Computed values

## delafossite silver ferrite (space group #166), temperature: 300, grain: 50
r2SCAN+U results
relative weight of four-phonon processes in the scattering of heat-conducting phonons at room temperature (r2SCAN+U Boltzmann transport): 17.1 %
mean free path at which the normalized cumulative κph reaches 0.5 at room temperature in r²SCAN+U BTE calculations: 48.9 nm
fraction of bulk lattice thermal conductivity retained at a grain size of 50 nm (300 K, r2SCAN+U): 52 %